MgAg2SnSSe3 in Cm, monoclinic | BEEF-vdW | unit cell volume: 446.1 Å³ | number of formula units Z: 2
Sc2OsNi in P4/mmm, tetragonal | r²SCAN | unit cell volume (Z = 1): 64.24 Å³ | volume per atom: 16.06 Å³
RhCo in P6_3/mmc, hexagonal | PET-OMat-S (machine-learned potential) | unit cell volume: 50.95 Å³ | number of formula units Z: 2
Pb2GaNbO6 in P4/mmm, tetragonal | MACE-MPA-0 (machine-learned potential) | unit cell volume: 132.1 Å³ | number of formula units Z: 1
Nb2GaAl3 in R-3m, rhombohedral | PET-MAD-S 1.6 (machine-learned potential) | unit cell volume (hexagonal axes): 278.7 Å³ | number of atoms in the cell: 18 | volume per atom: 15.49 Å³
MoOs3Al2 in P-3m1, trigonal | r2SCAN+rVV10 | unit cell volume (6 atoms): 83.88 Å³ | volume per atom: 13.98 Å³
Cu4O(PO4)2 in Pnma | r2SCAN+U | unit cell volume (60 atoms): 682.8 Å³
CaCuAs in P63/mmc | r²SCAN | unit cell volume: 119.0 Å³ | number of atoms in the cell: 6